Calculated properties

With HSE06, we obtain for CdSc2Mg in P4/mmm, No. 123 (remark: without LO-TO splitting) a highest zone-center phonon of 275 cm⁻¹. Calculations on Rh5Ti in Cmmm, No. 65 (uniaxial [001] strain of -1%) with r2SCAN (remark: without LO-TO splitting) yield a highest zone-center phonon of 257 cm⁻¹. With rVV10, we obtain for Ti2S3Se in P-3m1 (remark: without LO-TO splitting) a highest zone-center phonon of 350 cm⁻¹. With PET-OMat-S (machine-learned potential), we obtain for Sc2TeS in R3m, No. 160 (+2% biaxial (11-20) strain at constant perpendicular cell length) (remark: without LO-TO splitting) a highest zone-center phonon of 306 cm⁻¹.